First-principles data

[r²SCAN+rVV10 shifted to the HSE06 gap] Rb3La3CeS8 (R-3m, #166): static index of refraction (electronic only) = 2.10, electronic contribution to the dielectric constant = 4.42, refractive index at a wavelength of 589 nm = 2.22, Δn (long-wavelength limit) = 0.164, birefringence value (Δn) at λ = 589 nm = 0.224, direct absorption onset at α = 1 μm⁻¹ = 2.81 eV
[r²SCAN shifted to the HSE06 gap] Eu2YTaO6 (P2_1/c, #14): static index of refraction (electronic only) = 2.25, electronic contribution to the dielectric constant = 5.07, refractive index at a wavelength of 589 nm = 2.76, Δn (long-wavelength limit) = 0.051, birefringence value (Δn) at λ = 589 nm = 0.221, direct absorption onset at α = 1 μm⁻¹ = 2.14 eV
[r²SCAN+rVV10 shifted to the HSE06 gap] C16H21NOTi (P-1, #2): static index of refraction (electronic only) = 1.81, electronic contribution to the dielectric constant = 3.28, refractive index at a wavelength of 589 nm = 1.87, Δn (long-wavelength limit) = 0.227, birefringence value (Δn) at λ = 589 nm = 0.282, Abbe value = 18
[r²SCAN shifted to the HSE06 gap] Ti2Pd2SnGe (Pm): static index of refraction (electronic only) = 4.51, electronic contribution to the dielectric constant = 20.4, refractive index at a wavelength of 589 nm = 5.81, Δn (long-wavelength limit) = 0.007, birefringence value (Δn) at λ = 589 nm = 0.227, direct absorption onset at α = 1 μm⁻¹ = 1.44 eV
[r²SCAN+U+rVV10 shifted to the HSE06 gap] Sr2MnCl6 (P2_1/c, #14): static index of refraction (electronic only) = 1.77, electronic contribution to the dielectric constant = 3.12, refractive index at a wavelength of 589 nm = 1.79, Δn (long-wavelength limit) = 0.018, birefringence value (Δn) at λ = 589 nm = 0.019, Abbe value = 46
[r²SCAN+rVV10 shifted to the HSE06 gap] AlVTe2O8 (P2_1/c, #14): static index of refraction (electronic only) = 2.11, electronic contribution to the dielectric constant = 4.47, refractive index at a wavelength of 589 nm = 2.18, Δn (long-wavelength limit) = 0.141, birefringence value (Δn) at λ = 589 nm = 0.157, Abbe value = 23
[r²SCAN shifted to the HSE06 gap with spin–orbit coupling] Cs4Rb2BiAs (P-6m2, #187): static index of refraction (electronic only) = 2.82, electronic contribution to the dielectric constant = 7.98, refractive index at a wavelength of 589 nm = 2.07, Δn (long-wavelength limit) = 0.103, birefringence value (Δn) at λ = 589 nm = 0.324, direct absorption onset at α = 1 μm⁻¹ = 0.58 eV
[r²SCAN shifted to the HSE06 gap] EuTmCuS3 (Cmcm, #63): static index of refraction (electronic only) = 2.61, electronic contribution to the dielectric constant = 6.82, refractive index at a wavelength of 589 nm = 2.49, Δn (long-wavelength limit) = 0.178, birefringence value (Δn) at λ = 589 nm = 0.058, direct absorption onset at α = 1 μm⁻¹ = 1.56 eV
[r²SCAN shifted to the HSE06 gap] Sr2Ti6O11N2 (Cm): static index of refraction (electronic only) = 2.28, electronic contribution to the dielectric constant = 5.18, refractive index at a wavelength of 589 nm = 2.38, Δn (long-wavelength limit) = 0.123, birefringence value (Δn) at λ = 589 nm = 0.150, Abbe value = 16
[r²SCAN+U+rVV10 shifted to the HSE06 gap] manganese dioxide (MnO2) (R-3m, #166): static index of refraction (electronic only) = 2.48, electronic contribution to the dielectric constant = 6.15, refractive index at a wavelength of 589 nm = 2.63, Δn (long-wavelength limit) = 0.510, birefringence value (Δn) at λ = 589 nm = 0.583, Abbe value = 13 [observed: MnO2 (phase not stated): refractive index = 2.25 (at 589 nm)]
[r²SCAN shifted to the HSE06 gap] SrNbAsO6 (P312, #149): static index of refraction (electronic only) = 1.94, electronic contribution to the dielectric constant = 3.75, refractive index at a wavelength of 589 nm = 1.98, Δn (long-wavelength limit) = 0.132, birefringence value (Δn) at λ = 589 nm = 0.147, Abbe value = 31
[r²SCAN shifted to the HSE06 gap] BiAl2BO6 (C2/c, #15): static index of refraction (electronic only) = 1.91, electronic contribution to the dielectric constant = 3.66, refractive index at a wavelength of 589 nm = 1.95, Δn (long-wavelength limit) = 0.073, birefringence value (Δn) at λ = 589 nm = 0.074, Abbe value = 32
[r²SCAN shifted to the HSE06 gap] Ba3Ti2O7 (Fmm2, #42): static index of refraction (electronic only) = 2.14, electronic contribution to the dielectric constant = 4.58, refractive index at a wavelength of 589 nm = 2.21, Δn (long-wavelength limit) = 0.067, birefringence value (Δn) at λ = 589 nm = 0.079, Abbe value = 24
[r²SCAN shifted to the HSE06 gap] BaCaTa2O7 (Immm, #71): static index of refraction (electronic only) = 2.02, electronic contribution to the dielectric constant = 4.06, refractive index at a wavelength of 589 nm = 2.06, Δn (long-wavelength limit) = 0.048, birefringence value (Δn) at λ = 589 nm = 0.050, Abbe value = 32
[r²SCAN shifted to the HSE06 gap] Cs4K2CuSi2O8 (P42/mnm): static index of refraction (electronic only) = 1.66, electronic contribution to the dielectric constant = 2.74, refractive index at a wavelength of 589 nm = 1.68, Δn (long-wavelength limit) = 0.018, birefringence value (Δn) at λ = 589 nm = 0.022, Abbe value = 45
[r²SCAN+U+rVV10 shifted to the HSE06 gap] HgMnI2 (R-3m): static index of refraction (electronic only) = 2.31, electronic contribution to the dielectric constant = 5.32, refractive index at a wavelength of 589 nm = 2.45, Δn (long-wavelength limit) = 0.021, birefringence value (Δn) at λ = 589 nm = 0.030, Abbe value = 11
[r²SCAN+U shifted to the HSE06 gap] BaCoNb2O8 (P-1): static index of refraction (electronic only) = 2.13, electronic contribution to the dielectric constant = 4.56, refractive index at a wavelength of 589 nm = 2.25, Δn (long-wavelength limit) = 0.210, birefringence value (Δn) at λ = 589 nm = 0.281, Abbe value = 11
[r²SCAN shifted to the HSE06 gap] Cs2CaV2O7 (P21/c): static index of refraction (electronic only) = 1.83, electronic contribution to the dielectric constant = 3.36, refractive index at a wavelength of 589 nm = 1.87, Δn (long-wavelength limit) = 0.096, birefringence value (Δn) at λ = 589 nm = 0.102, Abbe value = 30
[r²SCAN+U+rVV10 shifted to the HSE06 gap] Fe2RuBr8 (C2/m): static index of refraction (electronic only) = 2.29, electronic contribution to the dielectric constant = 5.23, Δn (long-wavelength limit) = 0.493, birefringence value (Δn) at λ = 589 nm = 1.850, direct absorption onset at α = 1 μm⁻¹ = 1.88 eV, calculated E_onset − Eg = 0.38 eV
[r²SCAN+rVV10 shifted to the HSE06 gap] CsTiPS5 (P-1, #2): static index of refraction (electronic only) = 2.34, electronic contribution to the dielectric constant = 5.48, refractive index at a wavelength of 589 nm = 2.64, Δn (long-wavelength limit) = 0.276, birefringence value (Δn) at λ = 589 nm = 0.528, direct absorption onset at α = 1 μm⁻¹ = 2.34 eV
[r²SCAN+U shifted to the HSE06 gap] La4V5Si4O22 (P-1, #2): static index of refraction (electronic only) = 2.32, electronic contribution to the dielectric constant = 5.37, refractive index at a wavelength of 589 nm = 1.73, Δn (long-wavelength limit) = 0.542, birefringence value (Δn) at λ = 589 nm = 0.499, direct absorption onset at α = 1 μm⁻¹ = 1.33 eV
[r²SCAN shifted to the HSE06 gap] Ca5CdO6 (C2/m, #12): static index of refraction (electronic only) = 1.88, electronic contribution to the dielectric constant = 3.55, refractive index at a wavelength of 589 nm = 1.92, Δn (long-wavelength limit) = 0.001, birefringence value (Δn) at λ = 589 nm = 0.001, Abbe value = 36
[r²SCAN+U shifted to the HSE06 gap] Mg2CrTa2O8 (P-1, #2): static index of refraction (electronic only) = 2.01, electronic contribution to the dielectric constant = 4.05, refractive index at a wavelength of 589 nm = 2.08, Δn (long-wavelength limit) = 0.075, birefringence value (Δn) at λ = 589 nm = 0.104, Abbe value = 17
[r²SCAN+rVV10 shifted to the HSE06 gap] Ba2SmInSe5 (Cmc21): static index of refraction (electronic only) = 2.49, electronic contribution to the dielectric constant = 6.19, refractive index at a wavelength of 589 nm = 2.76, Δn (long-wavelength limit) = 0.070, birefringence value (Δn) at λ = 589 nm = 0.137, direct absorption onset at α = 1 μm⁻¹ = 2.12 eV
[r²SCAN+rVV10 shifted to the HSE06 gap] CeCdCl6 (C2/m): static index of refraction (electronic only) = 1.94, electronic contribution to the dielectric constant = 3.75, refractive index at a wavelength of 589 nm = 2.04, Δn (long-wavelength limit) = 0.086, birefringence value (Δn) at λ = 589 nm = 0.117, Abbe value = 9.1
[r²SCAN shifted to the HSE06 gap] Na3MnCr3S8 (R-3m, #166): static index of refraction (electronic only) = 2.77, electronic contribution to the dielectric constant = 7.68, refractive index at a wavelength of 589 nm = 3.12, Δn (long-wavelength limit) = 0.419, birefringence value (Δn) at λ = 589 nm = 0.618, direct absorption onset at α = 1 μm⁻¹ = 1.45 eV
[r²SCAN shifted to the HSE06 gap] CsRhF5 (Imma, #74): static index of refraction (electronic only) = 1.64, electronic contribution to the dielectric constant = 2.71, refractive index at a wavelength of 589 nm = 1.69, Δn (long-wavelength limit) = 0.007, birefringence value (Δn) at λ = 589 nm = 0.039, direct absorption onset at α = 1 μm⁻¹ = 3.35 eV
[r²SCAN+U shifted to the HSE06 gap] RbCoCrF6 (C2/m, #12): static index of refraction (electronic only) = 1.50, electronic contribution to the dielectric constant = 2.25, refractive index at a wavelength of 589 nm = 1.52, Δn (long-wavelength limit) = 0.020, birefringence value (Δn) at λ = 589 nm = 0.021, Abbe value = 48
[r²SCAN shifted to the HSE06 gap] TlBi3O4Br2 (Amm2): static index of refraction (electronic only) = 2.34, electronic contribution to the dielectric constant = 5.47, refractive index at a wavelength of 589 nm = 2.46, Δn (long-wavelength limit) = 0.132, birefringence value (Δn) at λ = 589 nm = 0.150, direct absorption onset at α = 1 μm⁻¹ = 2.98 eV
[r²SCAN shifted to the HSE06 gap] Ca(HF2)F (Cmce, #64): static index of refraction (electronic only) = 1.45, electronic contribution to the dielectric constant = 2.10, refractive index at a wavelength of 589 nm = 1.46, Δn (long-wavelength limit) = 0.072, birefringence value (Δn) at λ = 589 nm = 0.074, Abbe value = 110
[r²SCAN+rVV10 shifted to the HSE06 gap] Cs2AgCl3 (Pnma): static index of refraction (electronic only) = 1.69, electronic contribution to the dielectric constant = 2.85, refractive index at a wavelength of 589 nm = 1.71, Δn (long-wavelength limit) = 0.013, birefringence value (Δn) at λ = 589 nm = 0.017, Abbe value = 40
[r²SCAN+rVV10 shifted to the HSE06 gap] C11H11BF2O3S (P-1, #2): static index of refraction (electronic only) = 1.86, electronic contribution to the dielectric constant = 3.45, refractive index at a wavelength of 589 nm = 2.01, Δn (long-wavelength limit) = 0.693, birefringence value (Δn) at λ = 589 nm = 0.993, direct absorption onset at α = 1 μm⁻¹ = 3.10 eV